First-principles data

ScB2 in contact with diamond(110) was studied in r²SCAN with HSE06 band edges (remark: this method failed its lab check), where its barrier height ΦBn equals 4.06 eV and its barrier height ΦBp equals 1.24 eV.

MnAlO3 [P-1] was studied in r²SCAN+U, where its one-dimensional rms displacement of Mn atoms at 0 K equals 0.037 Å, its one-dimensional rms displacement of Al atoms at 0 K equals 0.042 Å and its one-dimensional rms displacement of O atoms at 0 K equals 0.050 Å.

BaCa(HPO4)2 [P21/c] was studied in DFT (r2SCAN), where its u_rms(Ba) along a at 298 K equals 0.096 Å, its b-axis RMS displacement of Ba at 298 K equals 0.090 Å, its root mean square atomic displacement (Ba, ∥ c, 298 K) equals 0.098 Å, its u_rms(Ca) along a at 298 K equals 0.085 Å, its b-axis RMS displacement of Ca at 298 K equals 0.087 Å and its root mean square atomic displacement (Ca, ∥ c, 298 K) equals 0.106 Å.

BaAg(SO4)2 [P-1] was studied in DFT (r2SCAN), where its elastic constant C24 equals 0.4 GPa, its elastic constant C25 equals -3.9 GPa, its elastic constant C26 equals 0.4 GPa, its elastic constant C34 equals -13.3 GPa, its elastic constant C35 equals -0.4 GPa and its elastic constant C36 equals 1.3 GPa.

ZnInGaTe2Se2 [P1] was studied in r²SCAN+rVV10 and r²SCAN (remark: signs depend on the cell's orientation), where its piezoelectric charge coefficient d21 equals -0.4 pC/N, its piezoelectric charge coefficient d22 equals 0.5 pC/N, its piezoelectric charge coefficient d23 equals 0.1 pC/N, its piezoelectric charge coefficient d24 equals 1.8 pC/N, its piezoelectric charge coefficient d25 equals 3.6 pC/N and its piezoelectric charge coefficient d26 equals -0.6 pC/N.

Si incorporated on the Al sublattice (SiAl) (site 1 of 2) in ordered W1.5Mo1.5Al [Pmm2] (1 in 8) was studied in SG4 (remark: doubtful: it includes the strain energy of another functional's geometry), where its substitution energy equals -0.53 eV.

Ra2MnNpO6 [Fm-3m] was studied in r²SCAN+U, where its energy above the convex hull equals 0.0 meV/atom, its calculated density equals 8.99 g/cc and its E_form (SOC) equals -3.100 eV per atom.

In2SnBi2 [C2/m] was studied in BLYP, where its calculated band gap Eg equals 0.00 eV.

Interstitial O (O_i) in A15 Ti3Ir was studied in DFT (r2SCAN), where its binding energy of an extra oxygen atom to the host lattice equals 3.67 eV, its excess volume of the cell with one added O atom over the pristine cell equals 9.8 Å^3 and its change in total magnetic moment of the cell on adding one O atom equals -3.2 μ_B.

AgBiSe2 [Fdd2] was studied in r²SCAN+rVV10, where its energy above the convex hull equals 42 meV/atom, its cohesive energy Ec equals 3.07 eV per atom, its calculated density equals 7.93 g/cc and its E_form (SOC) equals -0.232 eV per atom. As measured, AgBiSe2 (P-3m1) has a formation enthalpy of -94.1 kJ/mol (298 K, EMF). As measured, AgBiSe2 (room-temperature phase, hexagonal, P-3m1) has a density of 7.94 g/cm³ (298 K, X-ray).

Within EAM (force field), Au3Cu5 [Cmmm] (at 3 GPa) is found to have a lowest optical phonon frequency at Γ (imaginary shown as negative) of 54.01 cm^-1.

melt-quenched amorphous Ge–Se (11 at.% Ge and 89 at.% Se) was studied in r²SCAN+rVV10 (remark: a learned potential made the glass), where its mass density (ρ) equals 4.19 g/cc.

Within r²SCAN+rVV10, the CeO2(111)–Au(001) interface (remark: this method failed a lab check: a work of adhesion's change between two substrates) is found to have a work of separation W_sep of 0.86 J/m2, an interfacial work of adhesion (bounded above by 2γ of the metal) of 0.86 J/m2 and a Young–Dupré contact angle of 112 °.

ordered Ba0.25Ca0.75Te [P63/mmc] was studied in r²SCAN+rVV10, where its B0 equals 39 GPa.

Within MS1, C6H12Bi2O8 [P-1] (remark: doubtful: it includes the strain energy of another functional's geometry) is found to have an E_f of -0.51 eV per atom.

MgP2 [Pna21] (at 600 K) was studied in DFT (r2SCAN), where its heat-carrier mean free path (median) equals 54 nm, its median velocity of the phonons responsible for heat conduction equals 3.2 km s⁻¹ and its median phonon scattering time for heat-carrying modes equals 16 ps.